Calculated properties

Calculations on HfZrCr4N6 [P3m1] with PBE yield a volume of the conventional unit cell (12 atoms) of 119.6 Å³.
With r²SCAN, we obtain for Ba$_2$IrCuO$_6$ [No. 225] a unit cell volume (Z = 4) of 528.4 Å³ and a volume per atom of 13.21 Å³.
With r²SCAN, we obtain for In$_3$GaBi$_4$ [No. 121] a volume of the unit cell of 589.4 Å³ and a number of formula units Z of 2.
With PBEsol, we obtain for Na$_2$TaVS$_4$ [No. 174] a volume of the unit cell of 401.2 Å³ and a number of formula units Z of 3.